DFT results

Nb4CrN5 (R-3m) | DFT-LDA | unit-cell volume (hexagonal axes, 30 atoms) 296.4 Å³
Ta4CuNi2 (Cmmm) | SOGGA | unit-cell volume 202.2 Å³ | number of formula units Z 2
CuCrS2 (R3m) | DFT (PBEsol) | unit-cell volume (hexagonal axes) 188.2 Å³ | number of atoms in the cell 12 | volume per atom 15.68 Å³
Na2MgC2O6 (R-3) | r2SCAN meta-GGA | unit-cell volume (hexagonal axes) 339.7 Å³ | number of atoms in the cell 33
CuHgZnInTe4 (I-4) | r2SCAN meta-GGA | unit-cell volume (16 atoms) 496.5 Å³ | volume per atom 31.03 Å³
Ag2HN (R3m) | PET-MAD-S 1.6 (machine-learned potential) | unit-cell volume (hexagonal axes, Z = 3) 158.6 Å³
YAlWS6 (P312) | PET-MAD-S 1.6 (machine-learned potential) | unit-cell volume (9 atoms) 193.5 Å³
ordered Sc0.625In0.375N (Pmmm) | PET-OMAD-S (machine-learned potential) | unit-cell volume 187.2 Å³ | number of atoms in the cell 16
Sr3AsSb (Pm-3m) | PET-OMat-S (machine-learned potential) | unit-cell volume 200.2 Å³ | number of formula units Z 1
MnCu (R-3m) | PET-OMat-S (machine-learned potential) | unit-cell volume (hexagonal axes, 6 atoms) 72.52 Å³ | volume per atom 12.09 Å³
ScAlGa (Imma) | r2SCAN meta-GGA | unit-cell volume 209.6 Å³ | number of atoms in the cell 12 | volume per atom 17.47 Å³
I2O5 (P21/c) | PET-OMAD-S (machine-learned potential) | unit-cell volume 408.8 Å³ | number of atoms in the cell 28
CeMgS3 (P21/m) | r2SCAN meta-GGA | unit-cell volume (10 atoms) 213.1 Å³
HfNbRu2N4 (P3m1) | DFT (PBEsol) | unit-cell volume (Z = 1) 97.77 Å³ | volume per atom 12.22 Å³
Mg2Pd3Sn2 (R3m) | PET-OMAD-S (machine-learned potential) | unit-cell volume (hexagonal axes) 380.1 Å³ | number of formula units Z 3
In4Al4NP7 (Cm) | PBE+D3(BJ) | unit-cell volume (32 atoms) 687.9 Å³
La3IrNi2Zn3 (P-62m) | DFT (PBEsol) | unit-cell volume 175.5 Å³ | number of formula units Z 1
InSc2Zr (P4/mmm) | PET-MAD-S 1.6 (machine-learned potential) | unit-cell volume (4 atoms) 92.28 Å³
Mn3CoGe4 (R3) | r2SCAN meta-GGA | unit-cell volume (hexagonal axes) 324.5 Å³ | number of formula units Z 3
LaY5Ag6 (Cmmm) | r2SCAN meta-GGA | unit-cell volume 587.8 Å³ | number of atoms in the cell 24
NbIrSi (Imma) | MACE-MPA-0 (machine-learned potential) | unit-cell volume (Z = 4) 178.4 Å³
Y2Ru3Ag (R-3m) | r2SCAN meta-GGA | unit-cell volume (hexagonal axes) 330.3 Å³ | number of atoms in the cell 18
Mn3Ni6InGa2 (P-3m1) | PET-OMat-S (machine-learned potential) | unit-cell volume 152.2 Å³ | number of formula units Z 1
SrMgAl3 (I-4m2) | SevenNet-0 (machine-learned potential) | unit-cell volume 237.7 Å³ | number of atoms in the cell 10
AlB2-type VB2 (P6/mmm) | PET-OMAD-S (machine-learned potential) | unit-cell volume (Z = 1) 22.98 Å³
ordered Mg0.8Zn0.2S (R3m) | HSE06 hybrid DFT | unit-cell volume (hexagonal axes) 662.0 Å³ | number of atoms in the cell 30 | volume per atom 22.07 Å³
Sc4GaGe3O4 (P3m1) | r2SCAN meta-GGA | unit-cell volume (12 atoms) 183.0 Å³ | volume per atom 15.25 Å³
CsPt2Ge2 (I4/mmm) | r2SCAN meta-GGA | unit-cell volume 252.6 Å³ | number of atoms in the cell 10 | volume per atom 25.26 Å³
CsRu2As2 (I4/mmm) | SevenNet-0 (machine-learned potential) | unit-cell volume (Z = 2) 251.0 Å³ | volume per atom 25.10 Å³
Fe3Co5 (Pm) | DFT (PBEsol) | unit-cell volume (Z = 1) 86.08 Å³
TaVGe (P-62m) | r2SCAN meta-GGA | unit-cell volume (Z = 3) 138.2 Å³
Cu2MnSn (Cmcm) | DFT (PBEsol) | unit-cell volume (16 atoms) 227.5 Å³